DFT-r2SCAN gives Pd4Sc3 (space group R-3) an interband ε2 (0.5 eV) of 97, an interband ε2 (0.75 eV) of 69, an interband ε2 (1 eV) of 39, an interband ε2 (1.25 eV) of 21, an interband ε2 (1.5 eV) of 14 and an interband ε2 (2 eV) of 10.
r2SCAN+U predicts that the (001) surface of Mn(SeO3)2 (space group P21/c) (ending in half a plane of Mn over O, from the bulk band edges) has a surface ionization energy of 8.24 eV.
rVV10 gives MgTe4Tl2 (space group R-3m) a volume of 36.6 Å³/atom.
DFT-r2SCAN gives Ag4AlLa2Zn3 (space group P-4m2) a width of hyperbolic range of 0.00 eV and a mean interband ε2 from 800 to 2500 nm of 44.
r2SCAN+rVV10 with dielectric-dependent hybrid r2SCAN band edges predicts that the Si3Ge(112) [P-4m2] [diamond structure (110)]/SiGe(110) [F-43m] heterojunction (remark: not checked against measurements) has a valence offset (film less substrate) of -0.18 eV and a conduction offset (film less substrate) of -0.40 eV.
PBEsol+DMFT gives Fe5Ti (space group F-43m) (at a pressure of 5 GPa) a computed band gap of 0.00 eV.
DFT-r2SCAN gives CaLa4O13Si3 (space group P63) (T/K = 600) a median free path (heat carriers) of 11 nm, a median speed (heat carriers) of 2.9 km/s and a median lifetime (heat carriers) of 3.2 ps.
DFT-PBEsol gives AgAlGeSSe3 (space group P1) a bulk modulus of 37 GPa.